HSE06 run on MgSeO4 (Cmcm), N on O's site, site 8g at 0.25 0.47 0.25 (remark: further charges may be stable) finished: transition level ε(0/-1) measured from the VBM = 2.93 eV, transition level ε(0/-1) measured down from the CBM = 2.42 eV
r²SCAN run on HfNi6Sn (P4/mmm) finished: absorption cross section per unit volume of a small sphere in water from 400 to 700 nm = 16 μm²/μm³, absorption cross section per unit volume of a small sphere in water from 700 to 1350 nm = 2.8 μm²/μm³
r²SCAN run on LiMgTi2TaC2O3(10-3) surface (#11) finished: surface energy per unit area = 1.3 J m⁻²
r²SCAN run on Y2MnIr3P4 (#115) finished: PDOS(EF) of yttrium 4d orbitals per eV per atom of Y = 0.33, PDOS(EF) of manganese 3d orbitals per eV per atom of Mn = 0.54, PDOS(EF) of iridium 5d orbitals per eV per atom of Ir = 0.30, PDOS(EF) of phosphorus 3p orbitals per eV per atom of P = 0.16
LDA run on SrHfPt2 (#123) finished: lowest Γ-point phonon frequency excluding acoustic modes (imaginary reported as negative) = 79.89 1/cm
r2SCAN+rVV10 run on SnTe2 (P21/m) finished: modulus of elasticity in shear = 15.3 GPa, modulus of elasticity = 38.1 GPa, Poisson's ratio (μ) = 0.24, ρ_calc = 6.42 g/cm3, bulk modulus under hydrostatic loading = 18.1 GPa, A^U = 4.3
PBEsol run on rh-In2O3, -0.75% biaxial strain in the (11-20) plane (remark: doubtful) finished: static dielectric constant κ = 13
r²SCAN run on YCu4As2 (#136) finished: reflectivity (450 nm) = 52 %, reflectivity (550 nm) = 51 %, reflectivity (633 nm) = 46 %, reflectivity (650 nm) = 45 %
HSEsol run on Ru2Co(11-20) surface (#187), 4.0 Å film (remark: doubtful: it includes the strain energy of another functional's geometry) finished: surface energy per unit area = 2.9 J m⁻²
r²SCAN run on Ti5NiPd4 (#123) finished: Curie–Weiss temperature = 239 K
r²SCAN run on LaRh6Sb4 (P-6m2) finished: PDOS(EF) of lanthanum 5d orbitals per eV per atom of La = 0.47, PDOS(EF) of lanthanum 4f orbitals per eV per atom of La = 0.047, PDOS(EF) of rhodium 4d orbitals per eV per atom of Rh = 0.62, PDOS(EF) of antimony 5s orbitals per eV per atom of Sb = 0.019, PDOS(EF) of antimony 5p orbitals per eV per atom of Sb = 0.29
r2SCAN+rVV10 run on Tl3PbBr5 (P41) finished: minimum lead–bromine bond distance d_min = 2.92 Å, minimum thallium–bromine bond distance d_min = 3.15 Å
r2SCAN+rVV10 with HSE06 band edges run on Ag2CdSiTe4 (#121), lithium-for-cadmium substitution (LiCd), in the growth that favours it most finished: formation energy E_f of the defect with charge 0 for a Fermi level at the top of the valence band = 0.53 eV, formation energy E_f of the defect with charge -1 for a Fermi level at the top of the valence band = 0.57 eV
r²SCAN run on PdCu4Zn4 (#139) finished: reflectivity (450 nm) = 46 %, reflectivity (550 nm) = 70 %, reflectivity (633 nm) = 85 %, reflectivity (650 nm) = 87 %
PBEsol run on SrAg2SnS3Se (#3) finished: heat of formation = -0.7 eV atom⁻¹
r2SCAN+rVV10 run on BaPd2Bi2 (#11) finished: avg. Bader charge (Ba) = 1.29 e, avg. Bader charge (Pd) = -0.62 e, avg. Bader charge (Bi) = -0.03 e